Calculated properties

Formula, Symmetry, Method, Remark, Result
LiRuGa2, Fm-3m, GGA-PBEsol, -, cell volume 214.1 Å³; number of formula units Z 4
CoRu3Ge2Si2, Pm, MACE-MPA-0 (machine-learned potential), -, cell volume (Z = 1) 111.7 Å³; volume per atom 13.96 Å³
monoclinic Sn2Pb3Se5S, "C2/m, No. 12", r²SCAN, -, cell volume (22 atoms) 648.2 Å³; volume per atom 29.46 Å³
trigonal CaCu2Se2, "P-3m1, No. 164", GGA-PBEsol, -, cell volume (5 atoms) 94.69 Å³
orthorhombic Al2SiS, "Pna2_1, No. 33", r²SCAN, -, cell volume (16 atoms) 346.4 Å³
orthorhombic Cu2SnTe3, "Imm2, No. 44", r²SCAN, -, cell volume 344.5 Å³; number of atoms in the cell 12
triclinic IrPdPt3, "P-1, No. 2", r²SCAN, -, cell volume (Z = 2) 149.6 Å³
tetragonal NaGaGeSe4, "I-4, No. 82", GGA-PBEsol, -, cell volume (Z = 2) 382.4 Å³
tetragonal Ba3Ge4Se, "I4/mcm, No. 140", r²SCAN+rVV10, -, cell volume 985.6 Å³; number of formula units Z 4; volume per atom 30.80 Å³
low-temperature monoclinic BaBiO3, P21/c, r²SCAN, -, cell volume 331.4 Å³; number of atoms in the cell 20; volume per atom 16.57 Å³
monoclinic PdPtTe4, "P2/m, No. 10", r²SCAN+rVV10, -, cell volume 148.1 Å³; number of atoms in the cell 6
rhombohedral Cd3Pb, "R-3m, No. 166", GGA-PBE, -, cell volume (hexagonal axes) 306.6 Å³; number of formula units Z 3
trigonal PdTe2 (palladium ditelluride), "P-3m1, No. 164", r²SCAN, -, cell volume (Z = 1) 75.11 Å³
Fe2CoAl4, I4/mmm, r²SCAN, -, cell volume 188.7 Å³; number of formula units Z 2; volume per atom 13.48 Å³
monoclinic Cd3SSe2, "Cc, No. 9", MACE-MPA-0 (machine-learned potential), -, cell volume 692.7 Å³; number of formula units Z 4; volume per atom 28.86 Å³
tetragonal ZnSnO2, "P4mm, No. 99", PBE+D3(BJ), doubtful, cell volume (4 atoms) 67.05 Å³
rhombohedral Sb2PoTe2, "R-3m, No. 166", r²SCAN+D4, -, cell volume (hexagonal axes) 507.0 Å³; number of formula units Z 3; volume per atom 33.80 Å³
orthorhombic MgZnO2, "Pmmn, No. 59", r²SCAN, -, cell volume 76.10 Å³; number of formula units Z 2
B19 WIr, "Pmma, No. 51", GGA-PBE, -, cell volume 60.60 Å³; number of formula units Z 2; volume per atom 15.15 Å³
Zn4SeS3, P-43m, GGA-PBEsol, -, cell volume 159.9 Å³; number of formula units Z 1
orthorhombic BaMgCdF6, "Imma, No. 74", r²SCAN, -, cell volume 511.9 Å³; number of formula units Z 4
rhombohedral BaCaSeTe, "R3m, No. 160", PET-OMAD-S+D3(BJ) (machine-learned potential), -, cell volume (hexagonal axes) 378.6 Å³; number of formula units Z 3
Zr3Ir2Zn, P4/mmm, r²SCAN, -, cell volume 107.9 Å³; number of atoms in the cell 6
tetragonal Cd4Cl3FAt4, "I-42m, No. 121", BEEF-vdW, -, cell volume 789.5 Å³; number of atoms in the cell 24